## ordered MgS$_{0.5}$Se$_{0.5}$ (P3m1, trigonal)
DFT (r2SCAN) results
lowest zone-centre optic mode frequency (negative when imaginary): 76.48 1/cm
average lattice thermal conductivity at 300 K: 19.64 W m⁻¹ K⁻¹
phonon thermal conductivity perpendicular to the c-axis at 300 K: 21.80 W m⁻¹ K⁻¹
lattice contribution to the c-axis thermal conductivity at 300 K: 15.32 W m⁻¹ K⁻¹
average κ$_L$ at 300 K (isotopically pure): 21.06 W m⁻¹ K⁻¹

## TlBiMnBr$_6$ (P$\bar{3}$1c, trigonal)
r2SCAN+U+rVV10 shifted to the HSE06 gap results
static refractive index n(0): 2.12
high-frequency dielectric constant: 4.50
index of refraction at 589 nm: 2.23
static electronic birefringence: 0.035
birefringence at a wavelength of 589 nm: 0.042
Abbe no.: 13

## ZnZrNb$_2$O$_8$ (P2, monoclinic), $\mathrm{Zr_{Zn}}$
r2SCAN with HSE06 band edges results
remark: further charges may be stable
charge-state transition level (2+/+) referenced to the VBM: 4.02 eV
charge-state transition level (2+/+) under the CBM: 0.84 eV

## Hf(0001) [P6$_3$/mmc] on a SnO(001) [P4/nmm] substrate
r2SCAN+rVV10 with HSE06 band edges results
remark: this method failed a lab check: a barrier's change between two metals on one substrate
electron Schottky barrier: -0.274 eV
hole Schottky barrier: 0.516 eV

## ZrTaOs (Imma, orthorhombic)
DFT (r2SCAN) results
R(450 nm): 54 %
R(550 nm): 56 %
R(633 nm): 56 %
R(650 nm): 56 %

## NiGe(010)/Ge(001) interface with P substituted for Ge, 1.55×10¹⁴ per cm²
DFT (r2SCAN) results
remark: the Fermi level reaches a band edge; a lone dopant may differ; an idealized interface; this method failed its lab check
Δφ$_{Bn}$, doped minus clean interface: -0.02 eV

## KSn$_3$Br$_7$ (C2/m, monoclinic)
r2SCAN+rVV10 shifted to the HSE06 gap results
refractive index at 589 nm at 18° to the c axis: 2.42
refractive index n at 35° from [100] (λ = 589 nm): 2.55
refractive index along the b axis at 589 nm: 2.77

## Sc$_2$RhIrIn$_4$ (Amm2, orthorhombic)
DFT (r2SCAN) results
Sc 3d PDOS at E$_F$ (states/eV/Sc atom): 0.63
Rh 4d PDOS at E$_F$ (states/eV/Rh atom): 0.34
Ir 5d PDOS at E$_F$ (states/eV/Ir atom): 0.35
In 5s PDOS at E$_F$ (states/eV/In atom): 0.043
In 5p PDOS at E$_F$ (states/eV/In atom): 0.35

## Tl$_3$NpTi$_2$Te$_6$ (C2/m, monoclinic), Np-237 Moessbauer spectrometry
r2SCAN+rVV10 results
Np Mössbauer isomer shift with respect to NpAl$_2$: 21 mm/s

## PbUSn$_2$S$_6$ (R3, rhombohedral)
r2SCAN+rVV10 results
average partial charge on lead by Bader partitioning: 1.15 e
average partial charge on uranium by Bader partitioning: 2.16 e
average partial charge on tin by Bader partitioning: 1.19 e
average partial charge on sulfur by Bader partitioning: -0.95 e

## CaPt$_5$P (P4/mmm, tetragonal)
DFT (r2SCAN) results
R(450 nm): 57 %
R(550 nm): 56 %
R(633 nm): 57 %
R(650 nm): 57 %

## Ge$_4$SiS$_6$ (Cc, monoclinic)
r2SCAN+rVV10 results
minimum silicon–sulfur bond distance d$_{min}$: 2.11 Å
minimum germanium–sulfur bond distance d$_{min}$: 2.27 Å

## YCrMnSi2 (I-4m2)
DFT (r2SCAN) results
magnetization M: 0.06 μB per atom

## NaO3 (P21), +0.5% uniaxial strain along [001]
DFT (r2SCAN) results
lowest zone-centre optic mode frequency (negative when imaginary): 81.75 1/cm

## CoTaTe2 (P3m1)
HSE06 + SOC results
intrinsic carrier concentration at 600 K: 2.4e+17 cm⁻³
intrinsic carrier concentration at 900 K: 4.6e+18 cm⁻³

## ordered In$_{1.75}$Al$_{0.25}$NP (P3m1, trigonal)
PET-OMat-S (machine-learned potential) results
lowest zone-centre optic mode frequency (negative when imaginary): 23.37 1/cm